Within DFT-LDA, SnSiGe2 in Cm is found to have a unit cell volume of 190.2 Å³ and a number of formula units Z of 2.
Within DFT (PBE), InAg2Lu2 in P4/mbm is found to have a unit cell volume (10 atoms) of 231.1 Å³ and a volume per atom of 23.11 Å³.
CaCu3MnRu3O12 in R-3 was studied in r2SCAN+U, where its unit cell volume (hexagonal axes, 60 atoms) equals 611.4 Å³ and its volume per atom equals 10.19 Å³.
Within PET-OMAD-S (machine-learned potential), Ni2W in Immm is found to have a unit cell volume of 72.20 Å³ and a number of formula units Z of 2.